We ran PBEsol + spin-orbit coupling on cubic WV₄Ta (F-43m, No. 216) and found that its resistivity rise at 300 K is 0.41 % per K, its resistivity at 77 K is 1.1 μΩ cm, its resistivity of 8nm wire along best of three axes at 300 K is 42 μΩ cm, its current weighted mean free path at 300 K is 17 nm, its Drude lifetime at 300 K is 30 fs and its electronic thermal conductivity by Wiedemann Franz at 300 K is 55 W/(m K).
We ran DFT (r2SCAN) on B2 GaRu and found that its resistivity rise at 300 K is 0.35 % per K, its resistivity at 77 K is 1.8 μΩ cm, its resistivity of 8nm wire along best of three axes at 300 K is 16 μΩ cm, its current weighted mean free path at 300 K is 6.0 nm, its Drude lifetime at 300 K is 8.0 fs and its electronic thermal conductivity by Wiedemann Franz at 300 K is 70 W/(m K).
When D022 Al₃Hf is calculated with DFT (r2SCAN), the resistivity rise at 300 K is 0.39 % per K, the resistivity at 77 K is 1.0 μΩ cm, the resistivity of 8nm wire along best of three axes at 300 K is 27 μΩ cm, the current weighted mean free path at 300 K is 17 nm, the Drude lifetime at 300 K is 21 fs and the electronic thermal conductivity by Wiedemann Franz at 300 K is 77 W/(m K).
When cubic SnZrNi₂ (Fm-3m, No. 225) is calculated with DFT (r2SCAN), the resistivity rise at 300 K is 0.34 % per K, the resistivity at 77 K is 12 μΩ cm, the resistivity of 8nm wire along best of three axes at 300 K is 70 μΩ cm, the current weighted mean free path at 300 K is 2.8 nm, the Drude lifetime at 300 K is 5.5 fs and the electronic thermal conductivity by Wiedemann Franz at 300 K is 13 W/(m K).
When tetragonal Mo₃P (I-42m, No. 121) is calculated with DFT (r2SCAN), the resistivity rise at 300 K is 0.37 % per K, the resistivity at 77 K is 21 μΩ cm, the resistivity of 8nm wire along best of three axes at 300 K is 130 μΩ cm, the current weighted mean free path at 300 K is 1.4 nm, the Drude lifetime at 300 K is 4.6 fs and the electronic thermal conductivity by Wiedemann Franz at 300 K is 4.9 W/(m K).
When hexagonal Ga₅PtSc₃ (P-62m, No. 189) is calculated with PBEsol + spin-orbit coupling, the resistivity rise at 300 K is 0.37 % per K, the resistivity at 77 K is 3.6 μΩ cm, the resistivity of 8nm wire along best of three axes at 300 K is 39 μΩ cm, the current weighted mean free path at 300 K is 12 nm, the Drude lifetime at 300 K is 26 fs and the electronic thermal conductivity by Wiedemann Franz at 300 K is 26 W/(m K).
When orthorhombic Al₂Fe₃Si₄ (Cmcm, No. 63) is calculated with DFT (r2SCAN), the resistivity rise at 300 K is 0.41 % per K, the resistivity at 77 K is 1.6 μΩ cm, the resistivity of 8nm wire along best of three axes at 300 K is 9.7 μΩ cm, the current weighted mean free path at 300 K is 13 nm, the Drude lifetime at 300 K is 26 fs and the electronic thermal conductivity by Wiedemann Franz at 300 K is 40 W/(m K).
We ran PBEsol + spin-orbit coupling on hexagonal GaCoTh (P-62m, No. 189) and found that its resistivity rise at 300 K is 0.35 % per K, its resistivity at 77 K is 9.4 μΩ cm, its resistivity of 8nm wire along best of three axes at 300 K is 43 μΩ cm, its current weighted mean free path at 300 K is 3.6 nm, its Drude lifetime at 300 K is 11 fs and its electronic thermal conductivity by Wiedemann Franz at 300 K is 14 W/(m K).
We ran DFT (r2SCAN) on tetragonal GaRh₄La₂Ge₃ (P-4m2, No. 115) and found that its resistivity rise at 300 K is 0.35 % per K, its resistivity at 77 K is 16 μΩ cm, its resistivity of 8nm wire along best of three axes at 300 K is 67 μΩ cm, its current weighted mean free path at 300 K is 2.2 nm, its Drude lifetime at 300 K is 4.6 fs and its electronic thermal conductivity by Wiedemann Franz at 300 K is 9.6 W/(m K).
When ScPd6Sb (P4/mmm) is calculated with DFT (r2SCAN), the resistivity rise at 300 K is 0.35 % per K, the resistivity at 77 K is 7.3 μΩ cm, the resistivity of 8nm wire along best of three axes at 300 K is 57 μΩ cm, the current weighted mean free path at 300 K is 7.8 nm, the Drude lifetime at 300 K is 13 fs and the electronic thermal conductivity by Wiedemann Franz at 300 K is 21 W/(m K).
We ran PBEsol + spin-orbit coupling on tetragonal Mo₆WV (P4/mmm, No. 123) and found that its resistivity rise at 300 K is 0.39 % per K, its resistivity at 77 K is 0.70 μΩ cm, its resistivity of 8nm wire along best of three axes at 300 K is 18 μΩ cm, its current weighted mean free path at 300 K is 14 nm, its Drude lifetime at 300 K is 15 fs and its electronic thermal conductivity by Wiedemann Franz at 300 K is 100 W/(m K).
When tetragonal MoZrN (P4/nmm, No. 129) is calculated with DFT (r2SCAN), the resistivity rise at 300 K is 0.42 % per K, the resistivity at 77 K is 1.7 μΩ cm, the resistivity of 8nm wire along best of three axes at 300 K is 36 μΩ cm, the current weighted mean free path at 300 K is 7.2 nm, the Drude lifetime at 300 K is 10 fs and the electronic thermal conductivity by Wiedemann Franz at 300 K is 38 W/(m K).
We ran PBEsol + spin-orbit coupling on tetragonal AlHfIr₂ (I4/mmm, No. 139) and found that its resistivity rise at 300 K is 0.35 % per K, its resistivity at 77 K is 2.4 μΩ cm, its resistivity of 8nm wire along best of three axes at 300 K is 7.0 μΩ cm, its current weighted mean free path at 300 K is 15 nm, its Drude lifetime at 300 K is 15 fs and its electronic thermal conductivity by Wiedemann Franz at 300 K is 60 W/(m K).
When orthorhombic TiAsTe (Immm, No. 71) is calculated with DFT (r2SCAN), the resistivity rise at 300 K is 0.38 % per K, the resistivity at 77 K is 6.6 μΩ cm, the resistivity of 8nm wire along best of three axes at 300 K is 88 μΩ cm, the current weighted mean free path at 300 K is 22 nm, the Drude lifetime at 300 K is 39 fs and the electronic thermal conductivity by Wiedemann Franz at 300 K is 14 W/(m K).
We ran DFT (r2SCAN) on rhombohedral SnPtSi (R-3m, No. 166) and found that its resistivity rise at 300 K is 0.35 % per K, its resistivity at 77 K is 3.4 μΩ cm, its resistivity of 8nm wire along best of three axes at 300 K is 23 μΩ cm, its current weighted mean free path at 300 K is 6.7 nm, its Drude lifetime at 300 K is 5.8 fs and its electronic thermal conductivity by Wiedemann Franz at 300 K is 45 W/(m K).